TiF3 (C2/c) by r2SCAN+U -> percent change in lattice parameter a per 1% change in volume 0.65, Δb/b (%) per 1% ΔV/V 0.49, percentage lattice strain Δc/c at 1% volume dilatation 0.11
2H-TaSe2 (P63/mmc) by r2SCAN+rVV10 -> percent change in lattice parameter a per 1% change in volume 0.14, percentage lattice strain Δc/c at 1% volume dilatation 0.73
Sb2OSeS (C2/m) by r2SCAN+rVV10 -> percent change in lattice parameter a per 1% change in volume 0.46, Δb/b (%) per 1% ΔV/V 0.15, percentage lattice strain Δc/c at 1% volume dilatation 0.29
Pd3S (Cmcm) by DFT-r2SCAN -> percent change in lattice parameter a per 1% change in volume 0.00, Δb/b (%) per 1% ΔV/V 0.03, percentage lattice strain Δc/c at 1% volume dilatation 0.97
Be2MgSe3 (Cc) by DFT-r2SCAN -> percent change in lattice parameter a per 1% change in volume 0.34, Δb/b (%) per 1% ΔV/V 0.30, percentage lattice strain Δc/c at 1% volume dilatation 0.37
Fe6Ge2Si (P-62m) by DFT-r2SCAN -> percent change in lattice parameter a per 1% change in volume 0.25, percentage lattice strain Δc/c at 1% volume dilatation 0.51
CaBaAs2 (P-6m2) by r2SCAN+rVV10 -> percent change in lattice parameter a per 1% change in volume 0.32, percentage lattice strain Δc/c at 1% volume dilatation 0.35
scheelite-type KIO4 by DFT-r2SCAN -> percent change in lattice parameter a per 1% change in volume 0.31, percentage lattice strain Δc/c at 1% volume dilatation 0.38
GeNb3S6 (P63/mcm) by DFT-r2SCAN -> percent change in lattice parameter a per 1% change in volume 0.23, percentage lattice strain Δc/c at 1% volume dilatation 0.53
Cu2LuSi2 (I4/mmm) by DFT-r2SCAN -> percent change in lattice parameter a per 1% change in volume 0.37, percentage lattice strain Δc/c at 1% volume dilatation 0.26
TeO2 (C2/c) by r2SCAN+rVV10 -> percent change in lattice parameter a per 1% change in volume 0.11, Δb/b (%) per 1% ΔV/V 0.80, percentage lattice strain Δc/c at 1% volume dilatation 0.07
CuAu-ordered AlCuS2 by DFT-r2SCAN -> percent change in lattice parameter a per 1% change in volume 0.30, percentage lattice strain Δc/c at 1% volume dilatation 0.39
langasite-type TaGa3Sr3Si2O14 by DFT-r2SCAN -> percent change in lattice parameter a per 1% change in volume 0.39, percentage lattice strain Δc/c at 1% volume dilatation 0.23
SmSF (P4/nmm) by DFT-r2SCAN -> percent change in lattice parameter a per 1% change in volume 0.32, percentage lattice strain Δc/c at 1% volume dilatation 0.36
SmIr2B2 (Fddd) by DFT-r2SCAN -> percent change in lattice parameter a per 1% change in volume 0.43, Δb/b (%) per 1% ΔV/V 0.28, percentage lattice strain Δc/c at 1% volume dilatation 0.29
FeGeO3 clinopyroxene (C2/c) by r2SCAN+U -> percent change in lattice parameter a per 1% change in volume 0.35, Δb/b (%) per 1% ΔV/V 0.42, percentage lattice strain Δc/c at 1% volume dilatation 0.33